First-principles data

## Ru2CsP2 (I4/mmm)
SevenNet-0 (machine-learned potential) results
cell volume V (Z = 2): 231.2 Å³
volume per atom: 23.12 Å³